{"formula": "Rb2NbCl6", "sg": "#225", "xc": "HSE06 hybrid DFT", "sizes of the largest moments within atomic spheres (Nb) [μB]": 0.64}
{"formula": "Ba3In2P4", "sg": "#15", "case": "In-site vacancy", "xc": "r2SCAN+rVV10 with HSE06 band edges", "remark": "further charges may be stable", "transition level above valence band (+3/+1) [eV]": 0.24, "transition level below conduction band (+3/+1) [eV]": 1.58, "transition level above valence band (+1/-1) [eV]": 0.75, "transition level below conduction band (+1/-1) [eV]": 1.07, "transition level above valence band (-1/-3) [eV]": 1.03, "transition level below conduction band (-1/-3) [eV]": 0.79}